Computed values

Q: What does DFT-r2SCAN give for Zr3AlC2 MAX phase?
A: The unit cell volume (12 atoms) is 192.0 Å³.

Task: estimate the revTPSS result for alpha-cobalt orthosilicate.
Answer: conventional cell volume (Z = 4) 293.7 Å³

Q: What does PW91 give for Ba2SrO3 (space group P-3m1)?
A: The unit cell volume (Z = 1) is 122.1 Å³ and the volume per atom is 20.35 Å³.

Task: estimate the r²SCAN+D3(BJ) result for Cu2GeO3 (space group Cc).
Answer: conventional cell volume (24 atoms) 292.5 Å³

Q: What does LDA+U give for HfTi2O6 (space group No. 5)?
A: The unit-cell volume (18 atoms) is 223.8 Å³.

Task: estimate the PET-OMat-S (machine-learned potential) result for TaPtCu4 (space group No. 216).
Answer: unit cell volume (24 atoms) 313.9 Å³ and volume per atom 13.08 Å³

Task: estimate the BLYP result for Ca2AuPd (space group No. 123).
Answer: volume of the unit cell (Z = 1) 97.49 Å³

Q: What does DFT-r2SCAN give for KLaTe4 (space group No. 125)?
A: The unit cell volume is 439.8 Å³, the number of formula units Z is 2 and the volume per atom is 36.65 Å³.